1. Li2IrGa [F-43m]: PBEsol unit cell volume (Z = 4) 210.7 Å³
2. Gd3OsC4 [Immm]: r²SCAN unit cell volume 229.3 Å³, number of formula units Z 2, volume per atom 14.33 Å³
3. In2AsSb [I-42d]: PET-OMAD-S (machine-learned potential) unit cell volume (16 atoms) 500.4 Å³, volume per atom 31.27 Å³
4. Ti3V2Al [Cmmm]: PBEsol unit cell volume (Z = 2) 180.5 Å³